Computed values

* NaAsSeS (No. 9): the study of doping limits (r2SCAN+rVV10, against HSE06's band edges) n-type doping limit below the conduction band minimum -0.41 eV, p-type doping limit above the VBM -0.16 eV